Calculated properties

crystal, space group, case, theory, result
α-ThSi2-type strontium disilicide, -, spin-orbit: if heavy, r2SCAN with the coupling to phonons, "linear specific heat coefficient γ_el (r2SCAN, incl. any SOC correction) 2.76 mJ/(mol K²)"
HfTa2N, P4/nmm, -, "Eliashberg theory (on r2SCAN's linear response, with PBEsol's spin-orbit correction)", "linear specific heat coefficient γ_el (r2SCAN, incl. any SOC correction) 8.58 mJ/(mol K²); anisotropic Eliashberg T_c (r2SCAN, with any spin-orbit correction) 2.7 K; electron-phonon mass enhancement parameter λ 0.60; superconducting transition temperature from isotropic Eliashberg theory 2.3 K; superconducting gap variation across the Fermi surface (r2SCAN, SOC-corrected where applicable) 63 %; clean-limit London penetration depth (r2SCAN, with any spin-orbit correction) 56 nm"
Tc9Ni, Amm2, spin-orbit: if heavy, r2SCAN with the coupling to phonons, "linear specific heat coefficient γ_el (r2SCAN, incl. any SOC correction) 49.65 mJ/(mol K²)"
Sc3MgAu4, R-3m, -, "Eliashberg theory (on r2SCAN's linear response, with PBEsol's spin-orbit correction)", "linear specific heat coefficient γ_el (r2SCAN, incl. any SOC correction) 14.00 mJ/(mol K²); anisotropic Eliashberg T_c (r2SCAN, with any spin-orbit correction) 1.1 K; electron-phonon mass enhancement parameter λ 0.59; superconducting transition temperature from isotropic Eliashberg theory 1.1 K; clean-limit London penetration depth (r2SCAN, with any spin-orbit correction) 59 nm; r2SCAN superconducting coherence length in the clean limit, including any spin-orbit correction 427 nm"
Cu3SiSe4, I-42m, -, r2SCAN with the coupling to phonons, "linear specific heat coefficient γ_el (r2SCAN, incl. any SOC correction) 16.70 mJ/(mol K²)"
CaRu2Ge2, I4/mmm, -, r2SCAN with the coupling to phonons, "linear specific heat coefficient γ_el (r2SCAN, incl. any SOC correction) 4.66 mJ/(mol K²)"
ErMgAg, P-62m, -, r2SCAN with the coupling to phonons, "linear specific heat coefficient γ_el (r2SCAN, incl. any SOC correction) 7.74 mJ/(mol K²)"
Y2Mg3Ru, P4/mmm, spin-orbit: if heavy, r2SCAN with the coupling to phonons, "linear specific heat coefficient γ_el (r2SCAN, incl. any SOC correction) 7.43 mJ/(mol K²)"